Calculated properties

When Sn2MnO6 (space group P42/mnm) is calculated with r²SCAN+U, the hole effective mass m_h* in the (001) plane is 1.5 m_0 and the hole eff. mass (c direction) is 1.9 m_0.
We ran r²SCAN on HgGeWO6 (space group P312) and found that its hole effective mass m_h* in the (001) plane is 1.3 m_0 and its hole eff. mass (c direction) is 0.71 m_0.
We ran r²SCAN on MoGdO4Br (space group P-1) and found that its m_h* (∥ a) is 0.42 m_0.
When TiCeKO4 (space group P4/nmm) is calculated with r²SCAN+U, the hole effective mass m_h* in the (001) plane is 3.7 m_0.
When Ga2Al4O10 (space group Pnnm) is calculated with r²SCAN, the m_h* (∥ a) is 4.2 m_0, the effective mass of holes in the b direction is 6.4 m_0 and the hole eff. mass (c direction) is 11 m_0.
We ran r²SCAN on NpTm2N4 (space group Pbam) and found that its effective mass of holes in the b direction is 3.9 m_0 and its m_h* (∥ a) is 4.3 m_0.
We ran r²SCAN+U+rVV10 on Rb2FeBr4 (space group P-1) and found that its effective mass of holes at 6° to the b-axis is 23 m_0.
When GeSiO4 (space group P3121) is calculated with r²SCAN, the hole effective mass m_h* in the (001) plane is 17 m_0 and the hole eff. mass (c direction) is 4.3 m_0.
We ran r²SCAN+rVV10 on H2S (hydrogen sulfide) (space group I41/acd) and found that its hole effective mass m_h* in the (001) plane is 4.4 m_0 and its hole eff. mass (c direction) is 5.7 m_0.
When C13H10Br2N2O (space group C2/c) is calculated with r²SCAN+rVV10, the hole effective mass m_h* at 21° to the [101] axis is 5.5 m_0, the effective mass of holes in the b direction is 6.2 m_0 and the hole effective mass m_h* at 32° to the [10−1] axis is 41 m_0.
We ran r²SCAN+rVV10 on C14H17NO2S3 (space group P-1) and found that its effective mass of holes at 3° to the b-axis is 7.9 m_0 and its m_h* (4° from c*) is 15 m_0.
We ran r²SCAN on MgCaSrSi2O7 (space group P21) and found that its m_h* (∥ a) is 1.7 m_0, its effective mass of holes in the b direction is 35 m_0 and its hole effective mass perpendicular to the ab plane is 42 m_0.